At the DFT-r2SCAN level, AlAg2La2 in C2/m shows an EFG tensor eigenvalue V_zz for Al of 1.29 ×10²¹ V/m², an EFG asymmetry parameter η at the Al site of 0.17, a magnitude of e²qQ/h at the Al site of 4.59 MHz and a highest Al NQR frequency of 1.37 MHz.
At the DFT-r2SCAN level, NaHS3 in P2_1 shows an EFG tensor eigenvalue V_zz for Na of -0.49 ×10²¹ V/m², an EFG asymmetry parameter η at the Na site of 0.79, a magnitude of e²qQ/h at the Na site of 1.23 MHz, a highest Na NQR frequency of 0.678 MHz, an EFG tensor eigenvalue V_zz for H of 1.22 ×10²¹ V/m² and an EFG asymmetry parameter η at the H site of 0.19.
At the DFT-r2SCAN level, CeK2As2O6 in P-3m1 shows an EFG tensor eigenvalue V_zz for K of 0.80 ×10²¹ V/m², an EFG asymmetry parameter η at the K site of 0.01, a magnitude of e²qQ/h at the K site of 1.16 MHz, a highest K NQR frequency of 0.580 MHz, an EFG tensor eigenvalue V_zz for Ce of 6.54 ×10²¹ V/m² and an EFG asymmetry parameter η at the Ce site of 0.00.
At the r2SCAN+rVV10 level, UTl2O2S2 in C2/m shows an EFG tensor eigenvalue V_zz for Tl of -12.3 ×10²¹ V/m², an EFG asymmetry parameter η at the Tl site of 0.20, an EFG tensor eigenvalue V_zz for U of 47.9 ×10²¹ V/m², an EFG asymmetry parameter η at the U site of 0.65, an EFG tensor eigenvalue V_zz for O of 0.69 ×10²¹ V/m² and an EFG asymmetry parameter η at the O site of 0.44.
According to r2SCAN+rVV10, BaSeF in C2/m has an EFG tensor eigenvalue V_zz for Ba of 6.57 ×10²¹ V/m², an EFG asymmetry parameter η at the Ba site of 0.63, a magnitude of e²qQ/h at the Ba site of 37.5 MHz, a highest Ba NQR frequency of 19.9 MHz, an EFG tensor eigenvalue V_zz for Se of 61.0 ×10²¹ V/m² and an EFG asymmetry parameter η at the Se site of 0.10.
At the r2SCAN+U level, Bi2CuO4 in I4cm shows an EFG tensor eigenvalue V_zz for Bi of -41.1 ×10²¹ V/m², an EFG asymmetry parameter η at the Bi site of 0.42, a magnitude of e²qQ/h at the Bi site of 420 MHz, a highest Bi NQR frequency of 69.0 MHz, an EFG tensor eigenvalue V_zz for Cu of -4.12 ×10²¹ V/m² and an EFG asymmetry parameter η at the Cu site of 0.00.
According to r2SCAN+U, WGaCoO6 in P4_2nm has an EFG tensor eigenvalue V_zz for Co of -1.49 ×10²¹ V/m², an EFG asymmetry parameter η at the Co site of 0.35, a magnitude of e²qQ/h at the Co site of 15.2 MHz, a highest Co NQR frequency of 3.21 MHz, an EFG tensor eigenvalue V_zz for Ga of -0.90 ×10²¹ V/m² and an EFG asymmetry parameter η at the Ga site of 0.97.
At the DFT-r2SCAN level, Zn2LaBa in P4/mmm shows an EFG tensor eigenvalue V_zz for Ba of -4.75 ×10²¹ V/m², an EFG asymmetry parameter η at the Ba site of 0.00, a magnitude of e²qQ/h at the Ba site of 27.1 MHz, a highest Ba NQR frequency of 13.6 MHz, an EFG tensor eigenvalue V_zz for La of 7.70 ×10²¹ V/m² and an EFG asymmetry parameter η at the La site of 0.00.
At the r2SCAN+U level, BaCr3B4O12 in R32 shows an EFG tensor eigenvalue V_zz for Ba of -9.50 ×10²¹ V/m², an EFG asymmetry parameter η at the Ba site of 0.00, a magnitude of e²qQ/h at the Ba site of 54.2 MHz, a highest Ba NQR frequency of 27.1 MHz, an EFG tensor eigenvalue V_zz for Cr of 2.97 ×10²¹ V/m² and an EFG asymmetry parameter η at the Cr site of 0.19.
According to DFT-r2SCAN, CuCo2La in R-3m has an EFG tensor eigenvalue V_zz for La of -8.20 ×10²¹ V/m², an EFG asymmetry parameter η at the La site of 0.00, a magnitude of e²qQ/h at the La site of 40.8 MHz, a highest La NQR frequency of 8.75 MHz, an EFG tensor eigenvalue V_zz for Co of 6.84 ×10²¹ V/m² and an EFG asymmetry parameter η at the Co site of 0.00.
According to DFT-r2SCAN, HgBa2O3 in R-3m has an EFG tensor eigenvalue V_zz for Ba of 5.78 ×10²¹ V/m², an EFG asymmetry parameter η at the Ba site of 0.00, a magnitude of e²qQ/h at the Ba site of 33.0 MHz and a highest Ba NQR frequency of 16.5 MHz.
At the r2SCAN+rVV10 level, C11H16N2O5S in P-1 shows an EFG tensor eigenvalue V_zz for S of -19.9 ×10²¹ V/m², an EFG asymmetry parameter η at the S site of 0.34, a magnitude of e²qQ/h at the S site of 33.4 MHz and a highest S NQR frequency of 17.0 MHz.
At the DFT-r2SCAN level, NiYP in P-6m2 shows an EFG tensor eigenvalue V_zz for P of -0.53 ×10²¹ V/m² and an EFG asymmetry parameter η at the P site of 0.00.
According to r2SCAN+rVV10, Mo2Cs2O7 in C2/m has an EFG tensor eigenvalue V_zz for Cs of 4.96 ×10²¹ V/m², an EFG asymmetry parameter η at the Cs site of 0.85, a magnitude of e²qQ/h at the Cs site of 0.411 MHz, a highest Cs NQR frequency of 0.081 MHz, an EFG tensor eigenvalue V_zz for Mo of 3.16 ×10²¹ V/m² and an EFG asymmetry parameter η at the Mo site of 0.87.
At the r2SCAN+U level, CrLuBa2O6 in Fm-3m shows an EFG tensor eigenvalue V_zz for Ba of -2.47 ×10²¹ V/m², an EFG asymmetry parameter η at the Ba site of 0.00, a magnitude of e²qQ/h at the Ba site of 14.1 MHz, a highest Ba NQR frequency of 7.05 MHz, an EFG tensor eigenvalue V_zz for Lu of -1.29 ×10²¹ V/m² and an EFG asymmetry parameter η at the Lu site of 0.00.
At the r2SCAN+rVV10 level, ThSrNa2Br8 in P2/m shows an EFG tensor eigenvalue V_zz for Na of 0.56 ×10²¹ V/m², an EFG asymmetry parameter η at the Na site of 0.25, a magnitude of e²qQ/h at the Na site of 1.40 MHz, a highest Na NQR frequency of 0.709 MHz, an EFG tensor eigenvalue V_zz for Sr of -8.19 ×10²¹ V/m² and an EFG asymmetry parameter η at the Sr site of 0.41.